* monoclinic wolframite scandium niobate: Boltzmann equation in r2SCAN off-diagonal share of κ_lat at 300 K with the r2SCAN meta-GGA 6.04 %, anisotropy factor κ_lat(max)/κ_lat(min) at T = 300 K from the BTE with the r2SCAN meta-GGA 1.83, lattice contribution to the thermal conductivity along the least conducting axis at 300 K, calculated by solving the BTE with the r²SCAN functional 5.71 W/mK, mean phonon Γ/ω (r2SCAN, 300 K) 1.9 %, average κL at 300 K (BTE, r2SCAN) 8.33 W/mK